Simulation summary

Formula & Symmetry & Case & Theory & Result \\
\hline
Pb$_{2}$Te$_{3}$ & C2/c & - & AMSET without the carriers' screening of phonons (r2SCAN's bands fitted to HSE06's, with spin-orbit coupling) & AMSET thermopower at 600 K for 10¹⁹ cm⁻³ hole doping 382 μV/K; hole POP scattering rate at 600 K (undoped crystal) 127.2 per ps; Fröhlich scattering fraction for holes in the impurity-free crystal at 600 K 93 % \\
Hg2As3P & P21 & temperature: 600, bands: hse06, carriers: holes, doping: 19 & AMSET without the carriers' screening of phonons (r2SCAN's bands fitted to HSE06's, with spin-orbit coupling) & AMSET thermopower at 600 K for 10¹⁹ cm⁻³ hole doping 435 μV/K; p-type PF_max (AMSET, 600 K) 25.4 μW/(cm K²); maximum p-type power factor along the best axis at 600 K from AMSET 33.2 μW/(cm K²); ratio of the maximum p-type power factor along the best axis to the worst-axis power factor at the same carrier concentration (AMSET, 600 K) 2.0; maximum p-type thermoelectric figure of merit at 600 K (assumed κ$_{L}$) 0.98 \\
BiScTe$_{3}$ & C2/c & temperature: 600, bands: hse06, carriers: holes, doping: 19 & AMSET without the carriers' screening of phonons (r2SCAN's bands fitted to HSE06's, with spin-orbit coupling) & AMSET thermopower at 600 K for 10¹⁹ cm⁻³ hole doping 430 μV/K; p-type PF_max (AMSET, 600 K) 8.1 μW/(cm K²); maximum p-type power factor along the best axis at 600 K from AMSET 9.6 μW/(cm K²); ratio of the maximum p-type power factor along the best axis to the worst-axis power factor at the same carrier concentration (AMSET, 600 K) 1.5; maximum p-type thermoelectric figure of merit at 600 K (assumed κ$_{L}$) 0.36 \\